Simulation summary

Formula	Symmetry	Functional	ν of the strongest IR band [cm-1]	Integrated IR intensity (strongest peak) [km/mol]	IR intensity summed over all modes [km/mol]	Highest polar LO phonon frequency [cm-1]
MnN₂O₂	P2₁/m	r2SCAN+rVV10 and HSE06	423	1655	3331	2417
Sr₂Sb₂O₇ (strontium pyroantimonate)	Imma	r2SCAN	647	1121	8013	753
FeKNa₂O₃	Pnma	r2SCAN+U and HSE06	612	654	2942	733
Co₂CuF₉	C2	r2SCAN+U and HSE06	553	1673	6214	706
Ag₃F₇Pt	Cm	r2SCAN	533	278	1683	588
C₁₂H₈Cl₂MnN₄	P2₁/c	r2SCAN+rVV10 and HSE06	188	225	2137	3218
NZP-type rubidium zirconium phosphate	-	r2SCAN	1001	9067	21531	1217
Ca₂InIrO₆	P2₁/c	PBEsol+U	608	1214	9445	682
Y4N2S3	C2/m	r2SCAN	584	3047	9012	703
AgAsNiO₅	P1̄	r2SCAN+U and HSE06	718	3070	7775	888
Ag2CuTaTe4	P-42m	r2SCAN+rVV10 and r2SCAN	210	50.2	125	212
CaLiSb	Pnma	r2SCAN	151	233	910	361
AsF₁₀Nb	P1̄	r2SCAN+rVV10 and r2SCAN	732	320	2868	799
MgO₁₂Ru₂Sr₆	C2/m	r2SCAN and HSE06	647	3286	20737	800
BiCuF₂S	Cmcm	r2SCAN	102	575	1723	453
AlVO₄ (aluminum vanadate)	Cmcm	r2SCAN	436	1111	5530	1060
Cr₂MoSi₆	C222	r2SCAN	376	3332	17798	498
Ba₃Ga₂N₄	Pnna	r2SCAN	389	1821	9617	611
Tm(HCO₂)₃ (thulium formate)	R3m	r2SCAN	1602	3750	6972	3081
IrO₅SrZn	C2/c	r2SCAN and HSE06	601	2797	11176	809
K2UBr5	Pnma	r2SCAN+U and PBEsol+U	117	194	707	165
Sm3Au3Sb4	I-43d	r2SCAN+rVV10 and r2SCAN	126	365	998	163
F₅MnMo	C2/c	r2SCAN+U and HSE06	519	748	2159	657
Be₄SeTe₃	P4̄m2	r2SCAN	470	1679	3218	531